Simulation summary

1. Sc2SnSb(010) surface (space group Cmcm): DFT-r2SCAN WF 4.29 eV
2. V4N (space group P3121), (01-12) surface: DFT-r2SCAN WF 4.11 eV
3. A15 Zr3Sn(221) surface: DFT-r2SCAN WF 3.64 eV
4. FeIr2(11-20) surface (space group P-3m1), 5.3 Å thin film: DFT-HSE06 WF 4.60 eV
5. AgTe (space group Fm-3m), (111) surface: r2SCAN+rVV10 WF 5.17 eV
6. HfTa2C2 (space group Immm), (001) surface: DFT-r2SCAN WF 2.77 eV
7. Cr2Ru3Al (space group P-3m1), (10-11) surface: DFT-PBEsol WF 4.29 eV
8. CoPt3Ni2(010) surface (space group Cmmm), 5.7 Å thin film: DFT-PBEsol WF 5.38 eV
9. Sm2Co5Ga2(0001) surface (space group R-3m), terminated by half a plane of Co over Sm: DFT-r2SCAN WF 2.49 eV
10. Pd2AgSb(110) surface (space group Fm-3m), 11.4 Å thin film: mBEEF WF 4.70 eV
11. MnCo4Ga5(101) surface (space group P4/mmm), terminated by CoGa over CoGa and MnGa: DFT-r2SCAN WF 4.20 eV
12. PtTe5, (100) film, about 10 Å thick, with Se for the outermost Te: mTASK WF 5.27 eV